Calculated properties

glassy Si0.57Sr0.35Al0.08O0.873N0.491; r²SCAN+rVV10 (remark: a learned potential made the glass; this method failed its lab check; its conductivities tend to be low); kAF (T = 300 K) 0.682 W/m-K; thermal diffusivity (300 K) 0.352 mm²/s
amorphous Al50Hf29Sc21 oxide; r²SCAN+rVV10 (remark: a learned potential made the glass; this method failed its lab check; its conductivities tend to be low); kAF (T = 300 K) 1.03 W/m-K; thermal diffusivity (300 K) 0.410 mm²/s
glassy Ge13As35Se52; r²SCAN+rVV10 (remark: a learned potential made the glass; this method failed its lab check; its conductivities tend to be low); kAF (T = 300 K) 0.142 W/m-K; thermal diffusivity (300 K) 0.106 mm²/s
amorphous Al55Si29Na16 oxide; r²SCAN+rVV10 (remark: a learned potential made the glass; this method failed its lab check; its conductivities tend to be low); kAF (T = 300 K) 1.01 W/m-K; thermal diffusivity (300 K) 0.485 mm²/s
glassy (SiO2)0.758(Al2O3)0.168(B2O3)0.075; r²SCAN+rVV10 (remark: a learned potential made the glass; this method failed its lab check; its conductivities tend to be low); kAF (T = 300 K) 0.890 W/m-K; thermal diffusivity (300 K) 0.508 mm²/s
amorphous Ti88Al12 oxide; r²SCAN+rVV10 (remark: a learned potential made the glass; this method failed its lab check; its conductivities tend to be low); kAF (T = 300 K) 1.24 W/m-K; thermal diffusivity (300 K) 0.472 mm²/s
amorphous Zr50Ti42La8 oxide; r²SCAN+rVV10 (remark: a learned potential made the glass; this method failed its lab check; its conductivities tend to be low); kAF (T = 300 K) 1.03 W/m-K; thermal diffusivity (300 K) 0.402 mm²/s